DFT results

Within r2SCAN+U, Ni9O10 (space group P-1) is found to have a mh* (14° from c) of 1.0 m₀, a hole mass mh at 24° off the b-axis of 3.3 m₀ and an effective hole mass along a direction tilted 24° from the normal to the b–c plane of 7.0 m₀. Within r2SCAN+rVV10, Rb2KVS4 (space group Pmmn) is found to have a hole eff. mass (a direction) of 0.53 m₀, a hole effective mass along b of 2.9 m₀ and a hole eff. mass (c direction) of 12 m₀. Y2CuGe4O12 (space group P-1) was studied in DFT (r2SCAN), where its effective hole mass along a direction tilted 20° from the normal to the b–c plane equals 2.6 m₀, its hole effective mass at 13° from the normal to the ab plane equals 2.9 m₀ and its hole mass mh at 17° off the b-axis equals 23 m₀. Within r2SCAN+rVV10, CsNa2GdBr6 (space group R3) is found to have a hole effective mass in the ab plane of 2.4 m₀ and a hole eff. mass (c direction) of 18 m₀. Sr3In2As4 (space group C2/m) was studied in r2SCAN+rVV10, where its hole effective mass along b equals 0.19 m₀, its hole mass 6° off the a-axis equals 0.67 m₀ and its hole effective mass at 6° from the normal to the ab plane equals 7.6 m₀. Within DFT (r2SCAN), InPF6 (space group R-3m) is found to have a hole effective mass in the ab plane of 2.0 m₀ and a hole eff. mass (c direction) of 4.1 m₀. Within DFT (r2SCAN), K2ZnCr4O14·2H2O (space group P-1) is found to have a hole mass along an axis tilted 11° from [1−11] of 9.3 m₀, a hole mass along an axis tilted 23° from [011] of 22 m₀ and a hole mass 21° off the a-axis of 31 m₀. Within r2SCAN+rVV10, Rb3UPu3S8 (space group R-3m) is found to have a hole effective mass in the ab plane of 2.3 m₀. Within DFT (r2SCAN), CsNaCeF6 (space group P-31c) is found to have a hole effective mass in the ab plane of 27 m₀ and a hole eff. mass (c direction) of 14 m₀. Within r2SCAN+rVV10, CsScPo2 (space group P63/mmc) is found to have a hole effective mass in the ab plane of 0.30 m₀. Within r2SCAN+rVV10, Ba2PuS6 (space group P42/nmc) is found to have a hole effective mass in the ab plane of 1.1 m₀ and a hole eff. mass (c direction) of 40 m₀. KVSbI6 (space group P312) was studied in r2SCAN+U+rVV10, where its hole effective mass in the ab plane equals 4.9 m₀ and its hole eff. mass (c direction) equals 2.8 m₀.